Calculated properties

Within DFT-HSE06, a C8H9CoNO6(010) slab [P-1, No. 2] (terminated by H over H, O and H, from the bulk band edges) is found to have a surface electron affinity of 2.11 eV. Within DFT-HSE06, the Ru-Pt-Al compound Ru4PtAl5 [P4/mmm, No. 123] (keeping the Co4PtAl5 lattice) (remark: without LO-TO splitting) is found to have a highest-frequency Γ mode without LO–TO splitting of 426 1/cm. the Ca-Pt-Ag compound Ca6PtAg [Amm2, No. 38] (+2.25% [010] uniaxial strain) was studied in PET-OMAD-S (machine-learned potential), where its lowest zone-center optical phonon frequency (negative if imaginary) equals 54.46 1/cm. Within r2SCAN+D3(BJ), the tantalum platinum telluride TaPtTe5 [Cmcm, No. 63] is found to have a cell volume per atom of 28.0 Å3/atom. MgGe4S2 [P-3m1, No. 164] was studied in HSE06+D3, where its computed smallest direct gap equals 1.16 eV, its ρ equals 4.26 g/cm3 and its energy relative to the most stable decomposition products equals 25 meV per atom. Within DFT-r2SCAN, the Yb-Cu-Al compound YbCuAl2 [R-3m, No. 166] is found to have an Yb 5d partial density of states at the Fermi level per eV per Yb atom of 0.59, an Yb 4f partial density of states at the Fermi level per eV per Yb atom of 1.10, a Cu 3d partial density of states at the Fermi level per eV per Cu atom of 0.11 and an Al 3p partial density of states at the Fermi level per eV per Al atom of 0.31. TlH4Cl [C2/m, No. 12] was studied in r2SCAN+rVV10, where its centroid of the occupied Cl 3p PDOS (E_VBM = 0) equals -1.71 eV. Within DFT-r2SCAN, the Pd-Cu-Zn compound PdCu2Zn3 [P4/mmm, No. 123] is found to have a palladium 4d occupation number per atom of 9.6, a normalized first moment of the occupied Pd 4d projected density of states about E_F of -3.32 eV, a copper 3d occupation number per atom of 9.8, a normalized first moment of the occupied Cu 3d projected density of states about E_F of -3.39 eV, a zinc 3d occupation number per atom of 10 and a normalized first moment of the occupied Zn 3d projected density of states about E_F of -7.64 eV. AuBiSeS [R3m, No. 160] was studied in r2SCAN+rVV10, where its main component V_zz of the EFG tensor at S equals 3.99 ×10²¹ V/m², its EFG asymmetry parameter η at the S site equals 0.00, its magnitude of the S quadrupole coupling constant equals 6.70 MHz and its highest nuclear quadrupole resonance frequency of sulfur equals 3.35 MHz. Within AMSET without the carriers' screening of phonons (r2SCAN's bands fitted to HSE06's, with spin-orbit coupling), sulvanite NbCu3Se4 is found to have a polar optical phonon (POP) fraction of intrinsic hole scattering at 600 K of 89 %, a best-to-worst-axis S²σ ratio at 600 K from AMSET, at the hole concentration that maximises the best-axis S²σ of 1.0, a peak thermoelectric power factor (PF) for holes along the most favorable axis calculated with AMSET at 600 K of 31.8 μW/(cm K²), a σ (p = 10¹⁹ cm⁻³, 600 K, AMSET) of 80 S/cm and a hole drift mobility μ computed using AMSET at a carrier density of 10¹⁹ cm⁻³ and 600 K of 50 cm2/V·s. the strontium calcium silicide SrCaSi [Pnma, No. 62] was studied in DFT-HSE06, where its computed bandgap equals 0.85 eV. Within DFT-r2SCAN, the (110) surface plane of thorium iridium boride ThIr3B [Pm-3m, No. 221] is found to have a vacuum work function of 4.21 eV. amorphous 64HfO<sub>2</sub>–36ZrO<sub>2</sub> (mol%) was studied in r2SCAN+rVV10 (remark: a learned potential made the glass), where its isochoric specific heat capacity from harmonic phonons at 500 K equals 0.374 J g⁻¹ K⁻¹ and its isochoric specific heat capacity from harmonic phonons at 600 K equals 0.386 J g⁻¹ K⁻¹. C22H24CdCl2N8O2S2 [P-1] was studied in r2SCAN+rVV10, where its average Cd Bader charge equals 1.32 e, its average C Bader charge equals 0.24 e, its average O Bader charge equals -1.17 e, its average N Bader charge equals -0.79 e, its average H Bader charge equals 0.11 e and its average S Bader charge equals 0.41 e. the francium sodium ytterbium iodide Fr2NaYbI6 [Fm-3m, No. 225] was studied in DFT-HSE06, where its computed smallest direct gap equals 1.44 eV. Within r2SCAN+U, the barium manganese oxide Ba3MnO5 [I4/mcm, No. 140] is found to have an E_above_hull of 52 meV per atom and a ρ of 5.83 g/cm3. Within DFT-r2SCAN, δ-Al3Pd2 (+2% biaxial strain parallel to (11-20), zero out-of-plane strain) is found to have a lowest zone-center optical phonon frequency (negative if imaginary) of 133.3 1/cm. Sr2SeO4F2 [C2/c, No. 15] was studied in DFT-r2SCAN, where its stiffness matrix element C46 equals 9.3 GPa. Within r2SCAN+U, the potassium copper platinum oxide K2CuPt2O6 [C2/m, No. 12] is found to have a local magnetic moment on Cu of 0.71 μ_B. Within r2SCAN with HSE06 band edges, zirconium incorporated on the praseodymium sublattice (Zr_{Pr}) in lithium praseodymium oxide LiPrO2 [P2_1/c, No. 14] (remark: further charges may be stable) is found to have an emission linewidth at 300 K for hole capture by the 0 charge state of 0.65 eV. Cs2TeCl2Br4 [I4/mmm] was studied in rMGGAC, where its hole effective mass (harmonic mean over directions) equals 1.354 m_e. Within r2SCAN+rVV10, ordered ZrSe1.5S1.5 [Pm, No. 6] (for T = 300 K) is found to have a lattice contribution to the thermal conductivity along a within one grain of size 100 nm of 4.2 W/(m·K), a κ_L ∥ b (within one 100 nm grain) of 9.1 W/(m·K) and a lattice thermal conductivity κ_L of an individual 100 nm crystallite along the c axis of 0.56 W/(m·K). the Mg-Ni-Ga compound Mg3Ni4Ga2 [C2/m, No. 12] was studied in DFT-r2SCAN, where its main component V_zz of the EFG tensor at Ga equals 13.7 ×10²¹ V/m², its EFG asymmetry parameter η at the Ga site equals 0.37, its magnitude of the Ga quadrupole coupling constant equals 56.7 MHz and its highest nuclear quadrupole resonance frequency of gallium equals 29.0 MHz. Magnesium incorporated on the bismuth sublattice (Mg_{Bi}) in bismuth iodide BiI3 [P-31m, No. 162] was studied in r2SCAN+rVV10 with HSE06 band edges (remark: further charges may be stable), where its acceptor level (0/1−) above E_v equals 0.82 eV and its acceptor level (0/1−) below E_c equals 2.06 eV.